With r2SCAN, we obtain for rhombohedral V₂Mn₃Ge₂ (space group R3m) an absorption of a small sphere in water (400 to 700 nm) of 12 μm²/μm³ and an absorption of a small sphere in water (700 to 1350 nm) of 4.9 μm²/μm³.

Calculations on tetragonal Cr₂AlB₂ (space group P4/mbm) with r2SCAN yield an absorption of a small sphere in water (400 to 700 nm) of 13 μm²/μm³ and an absorption of a small sphere in water (700 to 1350 nm) of 3.6 μm²/μm³.

Calculations on rhombohedral SrNbO₃ (space group R3̄c) with r2SCAN yield an absorption of a small sphere in water (400 to 700 nm) of 11 μm²/μm³ and an absorption of a small sphere in water (700 to 1350 nm) of 51 μm²/μm³.

Calculations on HoCo2Ge2 (space group I4/mmm) with r2SCAN yield an absorption of a small sphere in water (400 to 700 nm) of 17 μm²/μm³ and an absorption of a small sphere in water (700 to 1350 nm) of 8.4 μm²/μm³.

With r2SCAN, we obtain for δ-Ti₃Hg (space group Pm3̄m) an absorption of a small sphere in water (400 to 700 nm) of 16 μm²/μm³ and an absorption of a small sphere in water (700 to 1350 nm) of 4.6 μm²/μm³.

Calculations on YFe3Si2 (space group P6/mmm) with r2SCAN yield an absorption of a small sphere in water (400 to 700 nm) of 16 μm²/μm³ and an absorption of a small sphere in water (700 to 1350 nm) of 5.0 μm²/μm³.

With r2SCAN, we obtain for YbAgSn (space group P-6m2) an absorption of a small sphere in water (400 to 700 nm) of 16 μm²/μm³ and an absorption of a small sphere in water (700 to 1350 nm) of 4.3 μm²/μm³.

With r2SCAN, we obtain for tetragonal MgTiPt₂Bi₂ (space group I4̄2d) an absorption of a small sphere in water (400 to 700 nm) of 10 μm²/μm³ and an absorption of a small sphere in water (700 to 1350 nm) of 2.9 μm²/μm³.

With r2SCAN, we obtain for orthorhombic CaMg₆Ni₆ (space group Immm) an absorption of a small sphere in water (400 to 700 nm) of 19 μm²/μm³ and an absorption of a small sphere in water (700 to 1350 nm) of 5.4 μm²/μm³.

With r2SCAN, we obtain for orthorhombic BaRh (space group Cmcm) an absorption of a small sphere in water (400 to 700 nm) of 13 μm²/μm³ and an absorption of a small sphere in water (700 to 1350 nm) of 4.3 μm²/μm³.

With r2SCAN, we obtain for tetragonal Mg₃ZrAg₄ (space group P4/mmm) an absorption of a small sphere in water (400 to 700 nm) of 21 μm²/μm³ and an absorption of a small sphere in water (700 to 1350 nm) of 4.0 μm²/μm³.

Calculations on Ni9Ga2Te (space group P4/mmm) with r2SCAN yield an absorption of a small sphere in water (400 to 700 nm) of 18 μm²/μm³ and an absorption of a small sphere in water (700 to 1350 nm) of 3.0 μm²/μm³.

With r2SCAN, we obtain for monoclinic Sc₂Zr₃NbN₆ (space group C2/m) an absorption of a small sphere in water (400 to 700 nm) of 53 μm²/μm³ and an absorption of a small sphere in water (700 to 1350 nm) of 2.1 μm²/μm³.

Calculations on monoclinic AuInGa₄ (space group C2/m) with r2SCAN yield an absorption of a small sphere in water (400 to 700 nm) of 5.9 μm²/μm³ and an absorption of a small sphere in water (700 to 1350 nm) of 1.5 μm²/μm³.

With r2SCAN, we obtain for tetragonal ScMgPdPt (space group P4mm) an absorption of a small sphere in water (400 to 700 nm) of 27 μm²/μm³ and an absorption of a small sphere in water (700 to 1350 nm) of 5.8 μm²/μm³.

Calculations on Ca2NiIr3Sb4 (space group P-4m2) with r2SCAN yield an absorption of a small sphere in water (400 to 700 nm) of 26 μm²/μm³ and an absorption of a small sphere in water (700 to 1350 nm) of 6.9 μm²/μm³.

With r2SCAN, we obtain for triclinic Ti₄Ta₂NbMo₂ (space group P1̄) an absorption of a small sphere in water (400 to 700 nm) of 13 μm²/μm³ and an absorption of a small sphere in water (700 to 1350 nm) of 4.0 μm²/μm³.

With r2SCAN, we obtain for hexagonal Ti₃PtC₂ (space group P6₃/mmc) an absorption of a small sphere in water (400 to 700 nm) of 13 μm²/μm³ and an absorption of a small sphere in water (700 to 1350 nm) of 5.3 μm²/μm³.

Calculations on tetragonal LaIr₂Zn₂B (space group P4/mmm) with r2SCAN yield an absorption of a small sphere in water (400 to 700 nm) of 13 μm²/μm³ and an absorption of a small sphere in water (700 to 1350 nm) of 6.5 μm²/μm³.

With r2SCAN, we obtain for tetragonal EuPdCuP₂ (space group I4̄m2) an absorption of a small sphere in water (400 to 700 nm) of 15 μm²/μm³ and an absorption of a small sphere in water (700 to 1350 nm) of 8.7 μm²/μm³.

Calculations on trigonal Ni₂BeSi₂ (space group P3̄m1) with r2SCAN yield an absorption of a small sphere in water (400 to 700 nm) of 12 μm²/μm³ and an absorption of a small sphere in water (700 to 1350 nm) of 9.6 μm²/μm³.

With r2SCAN, we obtain for orthorhombic Zr₈Ni₃Au (space group C222) an absorption of a small sphere in water (400 to 700 nm) of 16 μm²/μm³ and an absorption of a small sphere in water (700 to 1350 nm) of 3.8 μm²/μm³.

Calculations on Fe4Rh (space group R-3m) with r2SCAN yield an absorption of a small sphere in water (400 to 700 nm) of 14 μm²/μm³ and an absorption of a small sphere in water (700 to 1350 nm) of 4.8 μm²/μm³.

Calculations on Ti6GeN (space group R-3m) with r2SCAN yield an absorption of a small sphere in water (400 to 700 nm) of 14 μm²/μm³ and an absorption of a small sphere in water (700 to 1350 nm) of 4.1 μm²/μm³.

With r2SCAN, we obtain for LaCu2Zn5 (space group Immm) an absorption of a small sphere in water (400 to 700 nm) of 21 μm²/μm³ and an absorption of a small sphere in water (700 to 1350 nm) of 3.1 μm²/μm³.

Calculations on orthorhombic FePt₂ (space group Immm) with r2SCAN yield an absorption of a small sphere in water (400 to 700 nm) of 11 μm²/μm³ and an absorption of a small sphere in water (700 to 1350 nm) of 3.6 μm²/μm³.

With r2SCAN, we obtain for monoclinic CaIrGe (space group P2₁/c) an absorption of a small sphere in water (400 to 700 nm) of 16 μm²/μm³ and an absorption of a small sphere in water (700 to 1350 nm) of 6.5 μm²/μm³.

Calculations on tetragonal Y₂NiIr₃P₄ (space group P4̄m2) with r2SCAN yield an absorption of a small sphere in water (400 to 700 nm) of 16 μm²/μm³ and an absorption of a small sphere in water (700 to 1350 nm) of 8.1 μm²/μm³.

With r2SCAN, we obtain for tetragonal VPt₈ (space group I4/mmm) an absorption of a small sphere in water (400 to 700 nm) of 8.8 μm²/μm³ and an absorption of a small sphere in water (700 to 1350 nm) of 1.9 μm²/μm³.

With r2SCAN, we obtain for SrPdAl (space group P4/nmm) an absorption of a small sphere in water (400 to 700 nm) of 38 μm²/μm³ and an absorption of a small sphere in water (700 to 1350 nm) of 3.5 μm²/μm³.

With r2SCAN+rVV10, we obtain for monoclinic Sc₄Te₅Se (space group C2/m) an absorption of a small sphere in water (400 to 700 nm) of 14 μm²/μm³ and an absorption of a small sphere in water (700 to 1350 nm) of 1.9 μm²/μm³.

Calculations on monoclinic CaLa₂YAs₄ (space group P2/m) with r2SCAN+rVV10 yield an absorption of a small sphere in water (400 to 700 nm) of 14 μm²/μm³ and an absorption of a small sphere in water (700 to 1350 nm) of 11 μm²/μm³.